Computed values

PBEsol+DMFT predicts that WRh₄ intermetallic (I4/mmm, no. 139) has an electronic specific heat coefficient C_el/T of 13.645 mJ/(mol K²).
Experimentally, unstrained AlCTi2 (MAX phase, P63/mmc) has a Sommerfeld coefficient of 4.6 mJ/(mol K²) (low-temperature heat capacity). PBEsol+DMFT predicts that AlCTi₂ MAX phase (P6₃/mmc, no. 194) (+3% biaxial strain in the (10-10) plane) has an electronic specific heat coefficient C_el/T of 3.428 mJ/(mol K²).
PBEsol+DMFT gives the (101) facet of FeRh₂Al₃ intermetallic (P4/mmm, no. 123) (8.3 Å film) an electronic specific heat coefficient C_el/T of 26.520 mJ/(mol K²).
PBEsol+DMFT predicts that barium scandium molybdenum oxide (Ba₂ScMoO₆) (C2/m, no. 12) (on the lattice of Ca2ScMoO6) has an electronic specific heat coefficient C_el/T of 11.45 mJ/(mol K²).
PBEsol+DMFT gives AsCo₂PSr (I4mm, no. 107) an electronic specific heat coefficient C_el/T of 19.635 mJ/(mol K²).
PBEsol+DMFT predicts that MoW3 (Immm) has an electronic specific heat coefficient C_el/T of 4.576 mJ/(mol K²).
PBEsol+DMFT gives La3RhZn3Ge2 (P-62m) an electronic specific heat coefficient C_el/T of 9.801 mJ/(mol K²).
PBEsol+DMFT gives NiCo3 (Pmmm) an electronic specific heat coefficient C_el/T of 62.12 mJ/(mol K²).